| crystal | space group | functional | remark | result |
|---|---|---|---|---|
| YFe2Cu5Al5 | Cm | PBE | - | conventional cell volume (Z = 2) 373.4 Å³ |
| ScInCrWO8 | P3m1 | r2SCAN | - | unit-cell volume (12 atoms) 205.9 Å³ |
| Hf3Ga3AlTl5 | F222 | BEEF-vdW | - | cell volume (Z = 4) 1043 Å³ |
| NiWSe4 | P2/c | PBEsol | - | unit cell volume (Z = 2) 221.5 Å³; volume per atom 18.46 Å³ |
| BaCa3Zn2N4 | Amm2 | MACE-MPA-0 (machine-learned potential) | - | unit cell volume 366.1 Å³; number of atoms in the cell 20 |
| Ge3O4 | P2_1/c | rVV10 | - | volume of the conventional unit cell (Z = 2) 191.8 Å³ |
| calomel (HgCl) | - | HSE06+D3 | - | unit cell volume 216.4 Å³; number of atoms in the cell 8 |
| CuCdAlS3 | Cm | r2SCAN | - | volume of the conventional unit cell 245.5 Å³; number of formula units Z 2 |
| FeGa | Cmcm | BEEF-vdW | not the ground state | volume of the unit cell (8 atoms) 107.0 Å³ |
| PtHg5 | Cmmm | HSE06 | doubtful: it relaxed to a cell whose proportions differ from the given one's by over 8% | conventional cell volume (Z = 2) 250.6 Å³; volume per atom 20.88 Å³ |
| MgGeO2 | P4mm | rev-vdW-DF2 | - | volume of the conventional unit cell 169.3 Å³; number of formula units Z 3; volume per atom 14.10 Å³ |
| beta-tridymite SiO2 | P6_3/mmc | PBE | - | volume of the conventional unit cell 207.9 Å³; number of formula units Z 4 |
| YMn2Ge2 | Fmmm | SevenNet-0 (machine-learned potential) | - | unit cell volume (Z = 4) 337.9 Å³ |
| BaCa3H4N4 | I4mm | PBEsol | - | volume of the unit cell 309.1 Å³; number of atoms in the cell 24 |
| W3MoRh2 | Fmm2 | PBEsol | - | unit cell volume (24 atoms) 370.7 Å³ |
| SrGa2P2 | P6_3/mmc | r2SCAN | - | volume of the unit cell 223.6 Å³; number of atoms in the cell 10 |